When the quartz-type GeO2(0001)/Pb(111) interface is calculated with r2SCAN+rVV10 (remark: this method failed a lab check: a work of adhesion's change between two substrates), the work of separation is 0.30 J/m², the work of adhesion (limited to the metal's work of cohesion) is 0.30 J/m² and the contact angle is 111 degrees.